Simulation summary

Q: What does PBEsol+DMFT give for Ca replacing Mg (site 1 of 2) in rhombohedral magnesium tungsten molybdenum oxide (Mg2WMoO6) (R3) (1-in-8 replacement)?
A: The maximum PM-phase persistent d-shell moment is 2.474 μB and the max. instantaneous d moment is 2.737 μB.

Task: estimate the PBEsol+DMFT result for monoclinic intermetallic La2NiIr (Cm).
Answer: maximum PM-phase persistent d-shell moment 0.070 μB, max. instantaneous d moment 1.042 μB and quasiparticle mass renormalisation 1.066

Task: estimate the PBEsol+DMFT result for Ca replacing In in inverse perovskite Ti3InN (1-in-8 replacement).
Answer: maximum PM-phase persistent d-shell moment 0.273 μB and max. instantaneous d moment 1.627 μB

Q: What does PBEsol+DMFT give for CoPd5 (R32) (-2% biaxial strain in the (0001) plane)?
A: The maximum PM-phase persistent d-shell moment is 1.895 μB and the max. instantaneous d moment is 2.028 μB.

Task: estimate the PBEsol+DMFT result for Ti4C3Sn (R-3m).
Answer: maximum PM-phase persistent d-shell moment 0.096 μB, max. instantaneous d moment 1.549 μB and quasiparticle mass renormalisation 1.106

Q: What does PBEsol+DMFT give for monoclinic calcium cobalt oxide (Ca2CoO3) (C2/m) (remark: not the ground state)?
A: The maximum PM-phase persistent d-shell moment is 2.894 μB and the max. instantaneous d moment is 2.914 μB.

Q: What does PBEsol+DMFT give for a neutral missing W atom in cubic intermetallic WRu2Zn (Fm-3m) (32 atoms/cell)?
A: The maximum PM-phase persistent d-shell moment is 0.111 μB and the max. instantaneous d moment is 1.486 μB.

Q: What does PBEsol+DMFT give for Ag replacing Ni in rhombohedral intermetallic SrNiAl2 (R3m) (dopant: Ag, 25%)?
A: The maximum PM-phase persistent d-shell moment is 0.047 μB and the max. instantaneous d moment is 0.929 μB.